{"compound": "Sc4Mg3Pd", "space_group": "P4/mmm, tetragonal", "method": "r2SCAN meta-GGA", "unit-cell volume [Å³]": 174.2, "number of formula units Z": 1}